r2SCAN predicts that pyrochlore lutetium stannate has an enthalpy of formation of -2.8 eV atom⁻¹.
r2SCAN predicts that Al2AsP (P-4m2) has an enthalpy of formation of -0.7 eV atom⁻¹.
r2SCAN predicts that ZnV3C (Cmcm) has an enthalpy of formation of -0.3 eV atom⁻¹.
MS0 gives WMo2Ta3B6 (C2) an enthalpy of formation of -0.6 eV atom⁻¹.
PBEsol predicts that Al2Ni (Fm-3m) has an enthalpy of formation of -0.4 eV atom⁻¹.
rMS-RPBEl gives BaSrLaBiO6 (Cm) (remark: doubtful: it includes the strain energy of another functional's geometry) an enthalpy of formation of -2.2 eV atom⁻¹.
r2SCAN+rVV10 predicts that Bi3SbS6 (P21/m) has an enthalpy of formation of -0.4 eV atom⁻¹.
r2SCAN+rVV10 gives Zn2CuRhCa4 (P-6m2) an enthalpy of formation of -0.2 eV atom⁻¹.
r2SCAN gives Y4AgZn3 (P4/mmm) an enthalpy of formation of -0.4 eV atom⁻¹.
optB88-vdW gives K2B4O7 (P-1) an enthalpy of formation of -2.6 eV atom⁻¹. When K2B4O7 (phase not stated) is measured, the formation enthalpy is -796.9 kcal/mol, or -2.658 eV/atom (polycrystal, 298 K, solution calorimetry).
r2SCAN+SOC predicts that TiTa2W5 (I4/mmm) has an enthalpy of formation of 0.0 eV atom⁻¹.
r2SCAN predicts that magnesium orthovanadate (R-3m) has an enthalpy of formation of -2.8 eV atom⁻¹.
r2SCAN+rVV10 predicts that BeZnTe2 (R3m) has an enthalpy of formation of -0.5 eV atom⁻¹.
HSE06 predicts that Cu5Hg (P4/mmm) (remark: doubtful: it includes the strain energy of another functional's geometry) has an enthalpy of formation of 0.1 eV atom⁻¹.
PET-MAD-S 1.6 (machine-learned potential) gives Ga3Sc2N5 (Imm2) an enthalpy of formation of -1.1 eV atom⁻¹.
r2SCAN predicts that Y3Si3O10F (P2_1/c) has an enthalpy of formation of -3.6 eV atom⁻¹.
r2SCAN predicts that NiLa3Sr (Pm-3m) has an enthalpy of formation of 0.0 eV atom⁻¹.
HSE06 gives Ag2Te4O11 (P-1) an enthalpy of formation of -0.8 eV atom⁻¹.
HSE06 predicts that SnZrO4 (P2/c) has an enthalpy of formation of -2.6 eV atom⁻¹.
r2SCAN predicts that GaInP2 (Cm) has an enthalpy of formation of -0.4 eV atom⁻¹.
HSE06 predicts that NaLaOSe (P4/nmm) has an enthalpy of formation of -2.5 eV atom⁻¹.
revPBE+D3 predicts that AlB2-type lutetium diboride (P6/mmm) has an enthalpy of formation of -0.8 eV atom⁻¹.
BEEF-vdW predicts that orthorhombic calcium tin oxide has an enthalpy of formation of -2.3 eV atom⁻¹.
LDA gives Pb3Sn2SeTe4 (R-3m) an enthalpy of formation of -0.3 eV atom⁻¹.